{"compound": "L12 FePt3", "space_group": "Pm-3m", "method": "mBEEF", "remark": "not the ground state", "magnetic moment [μB per formula unit]": 4.42}
{"compound": "BiNi₃O₆", "space_group": "P2₁2₁2₁", "method": "r²SCAN+U+rVV10", "remark": "the magnetic order is undecided", "magnetic moment [μB per formula unit]": 0.33}
{"compound": "Cs₂AgGaBr₄Cl₂", "space_group": "I4/mmm", "method": "r²SCAN+rVV10", "magnetic moment [μB per formula unit]": 0.00}
{"compound": "VMoSi", "space_group": "F4̄3m", "method": "DFT-PBE", "remark": "another spin order may be lower", "magnetic moment [μB per formula unit]": 1.11}
{"compound": "CoCu₂Al", "space_group": "R3̄m", "method": "r²SCAN+rVV10", "remark": "another spin order may be lower", "magnetic moment [μB per formula unit]": 1.81}
{"compound": "V₅Sn", "space_group": "Cmmm", "method": "DFT-PBEsol", "magnetic moment [μB per formula unit]": 0.00}
{"compound": "NaBaVF₆", "space_group": "P312", "method": "TASK", "magnetic moment [μB per formula unit]": 2.00}
{"compound": "Co₃NiCu₂", "space_group": "Amm2", "method": "DFT-HSE06", "remark": "another spin order may be lower", "magnetic moment [μB per formula unit]": 6.66}
{"compound": "Pb₂MnNSb", "space_group": "P4/mmm", "method": "SCAN", "remark": "not the ground state", "magnetic moment [μB per formula unit]": 4.27}
{"compound": "AlTiSe₃", "space_group": "Pnma", "method": "r²SCAN+rVV10", "remark": "the magnetic order is undecided", "magnetic moment [μB per formula unit]": 1.0}
{"compound": "Cs₂Rb₂PdTe₂Cl₂", "space_group": "Pbam", "method": "rev-vdW-DF2", "magnetic moment [μB per formula unit]": 0.00}
{"compound": "GaAlF6", "space_group": "Imma", "method": "DFT-r2SCAN", "magnetic moment [μB per formula unit]": 0.00}
{"compound": "SrPd₂AlGe", "space_group": "I4mm", "method": "DFT-r2SCAN", "magnetic moment [μB per formula unit]": 0.00}
{"compound": "PmRhBi", "space_group": "Pnma", "method": "DFT-r2SCAN", "remark": "4f moments left out", "magnetic moment [μB per formula unit]": 0.00}
{"compound": "Be₃Mn₄Si₃O₁₂S", "space_group": "P4̄3n", "method": "vdW-DF3-opt2", "remark": "in its own antiferromagnetic order", "magnetic moment [μB per formula unit]": 0.00}
{"compound": "Nb₃GeC", "space_group": "Cmcm", "method": "DFT-r2SCAN", "magnetic moment [μB per formula unit]": 0.00}